GGA-PBEsol predicts that tetragonal Al2NP [P-4m2, no. 115] has an elastic constant C44 of 83.80 GPa, a Drude plasma energy (mean over directions) of 1.656 eV, a Drude plasma energy (in the basal plane) of 1.711 eV, a Drude plasma energy (along c) of 1.539 eV, a resistivity times mean free path, ρλ (mean over directions) of 81.94 10⁻¹⁶ Ω m² and a resistivity times mean free path, ρλ (in the basal plane) of 67.79 10⁻¹⁶ Ω m².
PET-OMAD-S (machine-learned potential) gives trigonal Al2W5TiC4 [P3m1, no. 156] an elastic constant C44 of 131.8 GPa, a Poisson's ratio (Hill average) of 0.301, a longitudinal speed of sound in a polycrystal of 5.397 km/s, a transverse speed of sound in a polycrystal of 2.881 km/s and an elastic Debye temperature of 416.3 K.
SevenNet-l3i5 (machine-learned potential) predicts that tetragonal Pd5ScSb [P4/mmm, no. 123] has an elastic constant C44 of 50.68 GPa, a Poisson's ratio (Hill average) of 0.364, a longitudinal speed of sound in a polycrystal of 4.398 km/s, a transverse speed of sound in a polycrystal of 2.034 km/s and an elastic Debye temperature of 262.1 K.
MACE-MPA-0 (machine-learned potential) gives CoAu5 [P4/mmm] an elastic constant C44 of 32.31 GPa, a Poisson's ratio (Hill average) of 0.413, a longitudinal speed of sound in a polycrystal of 3.194 km/s, a transverse speed of sound in a polycrystal of 1.228 km/s and an elastic Debye temperature of 161.3 K.
PET-OMat-S (machine-learned potential) gives trigonal Zn2CaBaGe2 [P-3m1, no. 164] an elastic constant C44 of 30.94 GPa, a Poisson's ratio (Hill average) of 0.214, a longitudinal speed of sound in a polycrystal of 3.989 km/s, a transverse speed of sound in a polycrystal of 2.405 km/s and an elastic Debye temperature of 271.0 K.
PET-OMat-S (machine-learned potential) predicts that tetragonal Al8Cu2RhTi [P422, no. 89] has an elastic constant C44 of 21.36 GPa and a Poisson's ratio (Hill average) of 0.429.
PET-OMat-S (machine-learned potential) gives rhombohedral Al4HgSb4S [R3m, no. 160] an elastic constant C44 of 22.20 GPa, a Poisson's ratio (Hill average) of 0.277, a longitudinal speed of sound in a polycrystal of 4.165 km/s, a transverse speed of sound in a polycrystal of 2.312 km/s and an elastic Debye temperature of 247.8 K.
MACE-MPA-0 (machine-learned potential) gives tetragonal Zn2Ag4Ca [I4/mmm, no. 139] an elastic constant C44 of 14.77 GPa, a Poisson's ratio (Hill average) of 0.358, a longitudinal speed of sound in a polycrystal of 3.389 km/s, a transverse speed of sound in a polycrystal of 1.593 km/s and an elastic Debye temperature of 199.8 K.